First-principles data

Zn7Ni16Tm6 [Fm-3m, No. 225], carbon interstitial defect / r²SCAN (remark: sensitive to the k-mesh) / binding energy Eb of one inserted C atom 0.21 eV